Computed values

SrAg2Ta2O7 (Immm)
functional: r2SCAN
field gradient Vzz (Ta): -7.65 ×10²¹ V/m²
field gradient's asymmetry (Ta): 0.23
quadrupole coupling size (Ta): 586 MHz
highest NQR line (Ta): 125 MHz

BaTe3 (P-42_1m), I_Te, site 4e at 0.2 0.7 0.5
functional: r²SCAN+rVV10 with HSE06 band edges
remark: further charges may be stable
unpaired electrons (charge +1): 0.00
unpaired electrons (charge 0): 1

BaSr2Mg (C2/m), Mn_Mg, 1 in 8
functional: HSE06
density of states within about 0.4 eV of the Fermi level: 0.914 states/eV per atom
spin polarisation near the Fermi level: -0.58 %
net spin moment of the cell: 4.612 μB
largest spin moment on one atom: 4.921 μB

SrZr3N4 (R-3m)
functional: r2SCAN
shear modulus: 141 GPa
Young's modulus: 344 GPa
Poisson ratio: 0.22
density: 6.55 g/cm³
hydrostatic bulk modulus: 205 GPa
universal anisotropy index: 0.06

ScAu2Zn3 (P6/mmm)
functional: r2SCAN
interband ε2 (0.5 eV): 97
interband ε2 (0.75 eV): 83
interband ε2 (1 eV): 54
interband ε2 (1.25 eV): 23
interband ε2 (1.5 eV): 16
interband ε2 (2 eV): 12

YCo2NiB (P4/mmm)
functional: HSE06
remark: doubtful: a missing or small moment may come from starting with too little spin, or none
bulk modulus: 180 GPa

Ca2PdSn (Amm2)
functional: r2SCAN
plasma frequency: 3.72 eV
rms Fermi velocity: 5.29 ×10⁵ m/s
resistivity times mean free path: 20.1 ×10⁻¹⁶ Ω m²
lowest plasma frequency: 2.52 eV
highest plasma frequency: 5.35 eV
resistivity times mean free path along best axis: 11.0 ×10⁻¹⁶ Ω m²

Y2NpO6 (Immm)
functional: r²SCAN+rVV10
volume: 12 Å³/atom

LaCo2P2 (P4/nmm)
functional: r2SCAN
formation energy: -0.9 eV/atom

TaRu3 (P-6m2), (10-11) surface
functional: r2SCAN
surface energy: 2.7 J/m2

Cc Ga2Se3(010) grown on Ia-3 Ho2O3(110)
functional: r²SCAN+rVV10
work of separation: 1.46 J/m²
shortest distance across: 1.86 Å
interface dipole: 2.46 eV

Ca2TcO4 (I4/mmm)
functional: PBEsol
volume: 12 Å³/atom